Simulation summary

With HSE06 hybrid DFT, we obtain for Cs2TlCdGaTe4 (space group P212121) a formation enthalpy of -0.79 eV atom⁻¹.
With r²SCAN shifted to the HSE06 gap, we obtain for Y2Tc2O7 (space group Fd-3m) a long-wavelength limit of the optical refractive index n∞ of 2.27, a high-frequency dielectric constant of 5.16, a real refractive index (589 nm) of 2.37, an Abbe number of 14, a direct absorption edge (α = 1 μm⁻¹) of 3.06 eV and a computed offset of the absorption onset above the band gap of 0.17 eV.
With r2SCAN meta-GGA, we obtain for BaMgAgSn2 (space group I-4m2) an absolute value of eQV_zz/h at the magnesium nucleus of 3.73 MHz, a Mg NQR frequency ν_NQR (highest line) of 1.12 MHz, an EFG Vzz (Ag) of -2.53 ×10²¹ V/m², a ηQ(Ag) of 0.00, an EFG Vzz (Sn) of -11.2 ×10²¹ V/m² and a ηQ(Sn) of 0.90.
Calculations on Ti2Co3Ni3 (space group Pmmm) with r2SCAN meta-GGA yield a magnetization M of 0.33 Bohr magnetons per atom.